Within DFT-PBEsol, magnesium arsenide (space group Pn-3m, no. 224) is found to have a unit cell volume of 234.1 Å³ and a number of atoms in the cell of 10. Within PBE+D4, AgAl4 (space group I4/mmm, no. 139) is found to have a conventional cell volume (10 atoms) of 160.2 Å³. Sr2CrRuO6 (space group Cmc2_1, no. 36) was studied in PBE+U, where its volume of the conventional unit cell equals 511.2 Å³ and its number of formula units Z equals 4. Within SevenNet-0 (machine-learned potential), HfZrW4 (space group F-43m, no. 216) is found to have a unit cell volume of 447.6 Å³ and a number of atoms in the cell of 24. Rb2TeCl2Br4 (space group I4/m) was studied in DFT (LDA), where its volume of the unit cell (Z = 2) equals 537.7 Å³. Within DFT-PBEsol, K2RbSc3Se6 (space group Cm) is found to have a conventional cell volume (24 atoms) of 621.1 Å³. TiNbN2 (space group I4_1/amd, no. 141) was studied in MACE-MPA-0 (machine-learned potential), where its unit cell volume (Z = 4) equals 163.7 Å³. Sr(NH3)2I2 (space group C2/m, no. 12) was studied in r2SCAN+rVV10, where its conventional cell volume equals 431.2 Å³ and its number of atoms in the cell equals 22. Fe3BP (space group Cmcm) was studied in DFT-PBE, where its unit cell volume (Z = 4) equals 201.0 Å³. Within DFT-PBEsol, Cu2SiSe2Te (space group Imm2, no. 44) is found to have a conventional cell volume of 262.8 Å³ and a number of atoms in the cell of 12. Mg4Ta2S9 (space group P-3c1, no. 165) was studied in TPSS, where its volume of the conventional unit cell equals 605.3 Å³, its number of formula units Z equals 2 and its volume per atom equals 20.18 Å³. NbZr4TiN6 (space group P4mm, no. 99) was studied in DFT-PBEsol, where its volume of the unit cell equals 134.6 Å³ and its number of atoms in the cell equals 12.